DFT results

## cubic ScPtAuIn in F-43m, #216
r2SCAN results
mean Bader basin volume V_Bader of Sc: 10.4 Å^3
mean Bader basin volume V_Bader of Pt: 23.9 Å^3
mean Bader basin volume V_Bader of Au: 22.6 Å^3
mean Bader basin volume V_Bader of In: 16.4 Å^3

## Fe3Pt4Cu in P4/mmm
r2SCAN results
N(EF) including spin-orbit coupling: 0.59 per eV per atom
cohesive energy with SOC: 5.08 eV/atom

## (010) monoclinic RbLiCdS2 surface in C2/m, #12, 4.2 Å thick
HISS results
E_vac − E_VBM: 5.74 eV

## monoclinic Ca4BiI5 in C2/m, #12
HSE06 results
calculated band gap: 1.96 eV

## tetragonal Ag2CdSiSe4 in I-42m, #121
r²SCAN+SOC results
remark: The undoped crystal's own electrons and holes change the coefficient by 10 μV/K or more up to 10¹⁹ per cm³ at 900 K, and the second set's often at heavier doping and lower temperature too. Those values hang on the gap, and on giving electrons and holes the same relaxation time. r2SCAN usually makes a gap too narrow. HSE06 gives these bands a gap of 1.40 eV
Sa (undoped, 600 K): -441 uV/K
Sa (undoped, 900 K): -305 uV/K
Seebeck coefficient Sc of the undoped material at 600 K: -637 uV/K
Seebeck coefficient Sc of the undoped material at 900 K: -413 uV/K

## orthorhombic CaYCuTe3 in Cmcm, #63
r²SCAN+rVV10 results
C44: 0.4 GPa
C55: 24.5 GPa
C66: 30.2 GPa

## monoclinic Y4OsBr4 in C2/c, #15
r²SCAN+rVV10 results
C44: 18.5 GPa
C55: 21.4 GPa
C66: 35.7 GPa
C15: -5.1 GPa
C25: 1.8 GPa
C35: -1.7 GPa

## tetragonal TiCoAl5 in P4/mmm, #123
r2SCAN results
C11: 255 GPa
C12: 45.7 GPa
C13: 65.2 GPa
C33: 253 GPa
C44: 79.9 GPa
C66: 74.8 GPa

## rutile GeO2, missing germanium atom next to silicon substituting for germanium
r2SCAN results
remark: Si_Ge–v_Ge(-4) may not be converged; Si_Ge–v_Ge can rearrange into a lower defect
lowest calculated energy vs. the NN pair (charge -4, separation 4.41 Å): 0.23 eV

## Zr4Co3NiSi4 in I-42m, +1% biaxial strain in the (001) plane
PBEsol+DMFT results
long-time d-shell moment in the paramagnet (maximum over sites): 0.377 μB
largest instantaneous d-shell magnetic moment: 1.422 μB
ratio of the quasiparticle effective mass to the band mass: 1.254

## P6/mmm NbB2(10-11) on Fm-3m MgO(100)
r²SCAN+rVV10 results
shortest interatomic distance across the interface: 2.47 angstrom
potential step due to the interface dipole: 1.57 eV

## (110) orthorhombic CaNiSi2 surface in Cmcm, #63, terminated by Ca over Si
r2SCAN results
surface energy σ: 1.13 J/m²